First-principles data

compound  space group  theory  result
Mg2NiGe  P63/mmc  r²SCAN  volume of the conventional unit cell (Z = 2) 135.0 Å³
Cd3Be4S6Se  R3m  PBEsol  volume of the conventional unit cell (hexagonal axes) 786.8 Å³; number of atoms in the cell 42
MnVF5  C2/c  r2SCAN+U  volume of the conventional unit cell (Z = 4) 366.0 Å³
CuAu-ordered GaAs0.5P0.5  P-4m2  r²SCAN  volume of the conventional unit cell 85.79 Å³; number of atoms in the cell 4
PdHf2O6  P321  r²SCAN  volume of the conventional unit cell 319.1 Å³; number of formula units Z 3
CoNiGeSi  Pmc21  LDA  volume of the conventional unit cell 96.10 Å³; number of formula units Z 2; volume per atom 12.01 Å³
Cu2SiSe3  Cmc21  MACE-MPA-0 (machine-learned potential)  volume of the conventional unit cell (24 atoms) 511.6 Å³; volume per atom 21.31 Å³
SnZnS2  P-6m2  rev-vdW-DF2  volume of the conventional unit cell (Z = 2) 223.4 Å³; volume per atom 27.92 Å³
In2SnS  I-42d  PBEsol  volume of the conventional unit cell 488.4 Å³; number of atoms in the cell 16
BaTl2Te4  Cccm  rev-vdW-DF2  volume of the conventional unit cell 1105 Å³; number of atoms in the cell 28; volume per atom 39.48 Å³
hcp cobalt metal  -  PBE  volume of the conventional unit cell (2 atoms) 21.57 Å³
B2 CoFe  -  PET-OMat-S (machine-learned potential)  volume of the conventional unit cell (Z = 1) 22.96 Å³